DFT results

At the r2SCAN+rVV10 level, Cs9SbTe3 in P4/mmm shows a magnetic moment per formula unit of 0.00 μB.
According to DFT (r2SCAN), Cs3NaPu2O9 in P-3m1 has a magnetic moment per formula unit of 0.00 μB.
At the r2SCAN+rVV10 level, RbCl$_5$ in Fmm2 shows a magnetic moment per formula unit of 0.00 μB.
At the hybrid DFT (HSE06) level, BiFe(BO$_3$)$_2$ in R-3 shows a magnetic moment per formula unit of 0.00 μB.
According to DFT (r2SCAN), RbAuTe$_2$ in P4/mbm has a magnetic moment per formula unit of 0.00 μB.
According to DFT (r2SCAN), Co$_2$Ge$_3$ in P-3m1 (remark: the magnetic order is undecided) has a magnetic moment per formula unit of 0.12 μB.
At the PBE+D3(BJ) level, Co$_5$MnO$_{12}$ in C2/m (remark: other calculations of this phase find no net moment) shows a magnetic moment per formula unit of 7.65 μB.
According to DFT (r2SCAN), Th$_3$Be$_2$Si$_2$C in R-3m has a magnetic moment per formula unit of 0.00 μB.
According to r2SCAN+SOC, Rh5Fe in P4/mmm (remark: not the ground state) has a magnetic moment per formula unit of 3.25 μB.
At the DFT (r2SCAN) level, YAu$_8$Al$_4$ in I4/mmm shows a magnetic moment per formula unit of 0.00 μB.
At the DFT (r2SCAN) level, Rb2Ag3CrO4 in Ibam (remark: another spin order may be lower) shows a magnetic moment per formula unit of 1.9 μB.
At the r2SCAN+rVV10 level, rocksalt indium monoselenide in Fm-3m shows a magnetic moment per formula unit of 0.00 μB.
At the DFT (r2SCAN) level, Li$_4$Cu$_2$O in P4/nmm shows a magnetic moment per formula unit of 0.00 μB.
According to rVV10, Hf$_2$TaVS$_8$ in P3m1 (remark: another spin order may be lower) has a magnetic moment per formula unit of 1.07 μB.
At the DFT (r2SCAN) level, OsGa$_3$ in P4$_2$/mnm shows a magnetic moment per formula unit of 0.00 μB.
At the DFT (r2SCAN) level, Cs2SiCl6 in Fm-3m shows a magnetic moment per formula unit of 0.00 μB.
At the optB86b-vdW level, Ca2YN2 in P-3m1 shows a magnetic moment per formula unit of 0.00 μB.
According to r2SCAN+rVV10, LiScMg$_2$Si$_2$ in P-4m2 has a magnetic moment per formula unit of 0.00 μB.
According to DFT (r2SCAN), Pr24Mg7Mo in P4/mmm (remark: 4f moments left out) has a magnetic moment per formula unit of 0.00 μB.
According to DFT (r2SCAN), Nb2Fe3Ir in P63/mmc has a magnetic moment per formula unit of 0.00 μB.
According to optB86b-vdW, Heusler Cu$_2$MnIn has a magnetic moment per formula unit of 3.67 μB.
According to r2SCAN+U, MoSi$_2$O$_7$ in Cm has a magnetic moment per formula unit of 0.00 μB.
At the DFT (r2SCAN) level, cadmium disulfate (CdS$_2$O$_7$) in P2$_1$ shows a magnetic moment per formula unit of 0.00 μB.
At the DFT (r2SCAN) level, La$_2$Ni$_2$Si in Immm shows a magnetic moment per formula unit of 0.00 μB.
At the WC level, HfFe$_2$Pd$_9$ in P-3m1 (remark: not the ground state) shows a magnetic moment per formula unit of 8.51 μB.
At the r2SCAN+rVV10 level, potassium azide (KN$_3$) in P4/mmm shows a magnetic moment per formula unit of 0.00 μB.
At the r2SCAN+rVV10 level, Li2Al2SeSCl4 in P1 shows a magnetic moment per formula unit of 0.00 μB.
According to r2SCAN+rVV10, CdSn2Te4 in R-3m has a magnetic moment per formula unit of 0.00 μB.
According to r2SCAN+rVV10, CsTeO3 in R3m has a magnetic moment per formula unit of 0.00 μB.
According to r2SCAN+rVV10, Cd$_2$NbS$_2$ in R3m has a magnetic moment per formula unit of 0.00 μB.
At the DFT-PBEsol level, SrMn$_2$As$_2$ in P-3m1 (remark: not the ground state) shows a magnetic moment per formula unit of 4.64 μB.
At the r2SCAN+rVV10 level, Cu$_3$AsTe$_4$ in P-43m shows a magnetic moment per formula unit of 0.00 μB.